DFT (r2SCAN) gives Sr₂Zn₅Ge (strontium zinc germanide) [Cmcm] a ΔE_hull of 69 meV atom⁻¹, an atomisation energy per atom of 2.18 eV per atom, an electronic DOS g(E_F) of 0.58 per eV per atom, a band-structure Sommerfeld coefficient γ_band of 10.88 mJ/(mol K²) and a density ρ of 5.63 g/cm³.

r2SCAN+U predicts that CsNpI₆ (cesium neptunium iodide) [R3̄m] has a ΔE_hull of 113 meV atom⁻¹, an electronic DOS g(E_F) of 0.43 per eV per atom, a band-structure Sommerfeld coefficient γ_band of 8.16 mJ/(mol K²), a density ρ of 4.81 g/cm³ and a Fermi-level DOS including spin-orbit effects of 0.59 per eV per atom.

DFT (r2SCAN) predicts that SrLaNi₂Sb₂ (strontium lanthanum nickel antimonide) [P3̄m1] has a ΔE_hull of 46 meV atom⁻¹, an atomisation energy per atom of 4.22 eV per atom, an electronic DOS g(E_F) of 0.32 per eV per atom, a band-structure Sommerfeld coefficient γ_band of 4.56 mJ/(mol K²), a density ρ of 6.60 g/cm³ and an E_form (SOC) of -0.862 eV per atom.

r2SCAN+U gives Fe₃O₂(O₂)₃ [R3̄m] a ΔE_hull of 257 meV atom⁻¹, an electronic DOS g(E_F) of 0.06 per eV per atom, a band-structure Sommerfeld coefficient γ_band of 1.5 mJ/(mol K²) and a density ρ of 4.12 g/cm³.

DFT (r2SCAN) gives AcRhSiN [P4/nmm] a ΔE_hull of 0.0 meV atom⁻¹, an atomisation energy per atom of 5.95 eV per atom, an electronic DOS g(E_F) of 0.28 per eV per atom, a band-structure Sommerfeld coefficient γ_band of 2.64 mJ/(mol K²), a density ρ of 8.89 g/cm³ and an E_form (SOC) of -1.341 eV per atom.

r2SCAN+rVV10 gives BaNiBiAs (barium nickel bismuth arsenide) [P4/nmm] a ΔE_hull of 83 meV atom⁻¹, an atomisation energy per atom of 3.88 eV per atom, an electronic DOS g(E_F) of 0.81 per eV per atom, a band-structure Sommerfeld coefficient γ_band of 7.60 mJ/(mol K²), a density ρ of 7.48 g/cm³ and an E_form (SOC) of -0.699 eV per atom.

DFT (r2SCAN) gives La4Co2Ag5 [P2/m] a ΔE_hull of 97 meV atom⁻¹, an atomisation energy per atom of 3.72 eV per atom, an electronic DOS g(E_F) of 0.71 per eV per atom, a band-structure Sommerfeld coefficient γ_band of 18.5 mJ/(mol K²) and a density ρ of 7.64 g/cm³.

r2SCAN+rVV10 predicts that La₃PSe₂ [C2/c] has a ΔE_hull of 6 meV atom⁻¹, an atomisation energy per atom of 5.79 eV per atom, an electronic DOS g(E_F) of 0.41 per eV per atom, a band-structure Sommerfeld coefficient γ_band of 5.88 mJ/(mol K²) and a density ρ of 6.00 g/cm³.

DFT (r2SCAN) predicts that Ni2Pt3Ga3 [P63/mcm] has a ΔE_hull of 100 meV atom⁻¹, an atomisation energy per atom of 4.81 eV per atom, an electronic DOS g(E_F) of 0.38 per eV per atom, a band-structure Sommerfeld coefficient γ_band of 7.28 mJ/(mol K²), a density ρ of 13.9 g/cm³ and an E_form (SOC) of -0.425 eV per atom.

DFT (r2SCAN) gives intermetallic YTi₂Co₉ [R3̄m] a ΔE_hull of 49 meV atom⁻¹, an atomisation energy per atom of 4.81 eV per atom, an electronic DOS g(E_F) of 1.05 per eV per atom, a band-structure Sommerfeld coefficient γ_band of 29.6 mJ/(mol K²) and a density ρ of 7.62 g/cm³.

DFT (r2SCAN) gives Na₂YCdF₈ (sodium yttrium cadmium fluoride) [Pmmm] a ΔE_hull of 56 meV atom⁻¹, an atomisation energy per atom of 4.27 eV per atom, an electronic DOS g(E_F) of 0.62 per eV per atom, a band-structure Sommerfeld coefficient γ_band of 17.4 mJ/(mol K²) and a density ρ of 4.28 g/cm³.

DFT (r2SCAN) predicts that BaSc(AsO₄)₂ [C2/m] has a ΔE_hull of 117 meV atom⁻¹, an atomisation energy per atom of 5.04 eV per atom, an electronic DOS g(E_F) of 0.36 per eV per atom, a band-structure Sommerfeld coefficient γ_band of 10.1 mJ/(mol K²) and a density ρ of 4.10 g/cm³.